{"compound": "VTi3C2N2", "space_group": "C2/m", "method": "PBEsol+DMFT", "γ [mJ/(mol K²)]": 12.960}
{"compound": "IrRuTaMg", "space_group": "F-43m", "method": "PBEsol+DMFT", "γ [mJ/(mol K²)]": 0.252}
{"compound": "CoIr2Sc3", "space_group": "Cmmm", "method": "PBEsol+DMFT", "γ [mJ/(mol K²)]": 8.526}
{"compound": "HfFe4Si3", "space_group": "P4/mmm", "system": "under biaxial strain of -3% in the (001) plane", "method": "PBEsol+DMFT", "γ [mJ/(mol K²)]": 9.624}
{"compound": "Cr8InGa", "space_group": "P4/m", "system": "+1.5% shear strain between [110] and [001]", "method": "PBEsol+DMFT", "γ [mJ/(mol K²)]": 26.22}
{"compound": "CoCaGe", "space_group": "C2/m", "system": "at a pressure of 6 GPa", "method": "PBEsol+DMFT", "γ [mJ/(mol K²)]": 5.970}
{"compound": "TiNbGe2Si2", "space_group": "C2", "method": "PBEsol+DMFT", "γ [mJ/(mol K²)]": 4.416}
{"compound": "NiI3", "space_group": "P321", "method": "PBEsol+DMFT", "γ [mJ/(mol K²)]": 10.752}
{"compound": "ZnNiFe2P", "space_group": "P4/mmm", "method": "PBEsol+DMFT", "remark": "not the ground state", "γ [mJ/(mol K²)]": 108.30}
{"compound": "Ti4Cu2SbP5", "space_group": "Fmm2", "method": "PBEsol+DMFT", "γ [mJ/(mol K²)]": 12.85}
{"compound": "Ti4WC5", "space_group": "I4/m", "method": "PBEsol+DMFT", "γ [mJ/(mol K²)]": 6.82}
{"compound": "CoPd2Al3", "space_group": "P4/mmm", "system": "(110) surface, 4.1 Å film", "method": "PBEsol+DMFT", "γ [mJ/(mol K²)]": 22.278}
{"compound": "CoIrMoW", "space_group": "Pmmm", "method": "PBEsol+DMFT", "γ [mJ/(mol K²)]": 5.936}
{"compound": "rock-salt VN", "space_group": "Fm-3m", "system": "at 4 GPa", "method": "PBEsol+DMFT", "γ [mJ/(mol K²)]": 5.794, "observed": "VN (B1, Fm-3m) at ambient pressure: Sommerfeld coefficient 8.6 mJ/(mol K²) (low-temperature specific heat)"}
{"compound": "Ti2MgB6", "space_group": "P6/mmm", "system": "same cell size and shape as MgSc2B6", "method": "PBEsol+DMFT", "γ [mJ/(mol K²)]": 5.715}
{"compound": "FeCoSi", "space_group": "Pnma", "system": "at 10 GPa", "method": "PBEsol+DMFT", "γ [mJ/(mol K²)]": 15.315}